DFT results

r²SCAN+rVV10 predicts that Sr2P2Se6 (space group P21/c) (at 300 K) has a 100 × F$_{cubic}$/F$_{harmonic}$ at classical thermal displacements of 18, a four-phonon percentage of the total scattering rate of heat-carrying phonons of 7 and a percentage of lattice thermal conductivity from wave-like tunnelling of 11. r2SCAN meta-GGA predicts that Ba3Pd8Pt (space group R-3m) has a 11 component of the elastic stiffness tensor in Voigt notation of 134 GPa, a 12 component of the elastic stiffness tensor in Voigt notation of 81.7 GPa, a 13 component of the elastic stiffness tensor in Voigt notation of 75.8 GPa, a 33 component of the elastic stiffness tensor in Voigt notation of 152 GPa, a 44 component of the elastic stiffness tensor in Voigt notation of 34.6 GPa and a 14 component of the elastic stiffness tensor in Voigt notation of 7.7 GPa. r²SCAN with HSE06 band edges predicts that a P vacancy (VP) in CdMgP$_{4}$Si$_{2}$ (space group I$\bar{4}$) has a (3+/2+) thermodynamic transition level above the valence band edge of 0.29 eV, a (3+/2+) thermodynamic transition level below the conduction band edge of 1.82 eV, a (2+/+) thermodynamic transition level above the valence band edge of 0.34 eV, a (2+/+) thermodynamic transition level below the conduction band edge of 1.77 eV, a (+/0) thermodynamic transition level above the valence band edge of 1.02 eV and a (+/0) thermodynamic transition level below the conduction band edge of 1.09 eV. r²SCAN+rVV10 shifted to the HSE06 gap gives Bi$_{3}$PaSe$_{8}$Tl$_{3}$ (space group R$\bar{3}$m) a calculated absorption onset relative to the band gap of 0.00 eV, a photon energy hν at the 10 per micron onset of direct absorption of 2.51 eV, a direct contribution to the absorption coefficient at 589 nm of 1.5 per μm and a photovoltaic efficiency limit of a 0.5 μm film from direct optical transitions of 28.5 %. r²SCAN+U gives CuLa$_{2}$O$_{6}$Pd (space group P2$_{1}$/c) a Pd 4d orbital occupancy per atom of 7.9, an occupied Pd 4d band centre relative to the VBM of -3.55 eV, an O 2p orbital occupancy per atom of 4.9 and an occupied O 2p band centre relative to the VBM of -2.44 eV. HISS predicts that AgGa$_{2}$LiSe$_{4}$ (space group I$\bar{4}$) has a V/N of 23.9 Å³ per atom. r²SCAN+rVV10 predicts that C$_{2}$H$_{9}$B$_{7}$Sb$_{2}$ (space group Pna2$_{1}$) has a mean Bader charge on boron atoms of 0.91 e, a mean Bader charge on carbon atoms of -1.77 e, a mean Bader charge on antimony atoms of 0.66 e and a mean Bader charge on hydrogen atoms of -0.46 e. HSE06 hybrid DFT gives Mg on Al's site in GaAl3O6 (space group P-1) (site 2i at 0.32 0.08 0.68) (remark: further charges may be stable) a zero-phonon line (ZPL) for electron capture at q = 0 of 5.11 eV, a relaxation energy for electron capture in charge state 0 of 1.33 eV, an average phonon energy for electron capture in charge state 0 of 68 meV, a HR factor S, lower limit (e⁻ capture, charge state 0) of 19.7, a classical barrier for nonradiative electron capture in the 0 charge state of 2.68 eV and a peak emission energy E$_{em}$ for electron capture at charge 0 (if radiative) of 3.78 eV.